DFT results

crystal	symmetry	method	cell volume V [Å³]	number of atoms in the cell	volume per atom [Å³]
FrAcHf2O6	Pmn21	r²SCAN	297.2	20	14.86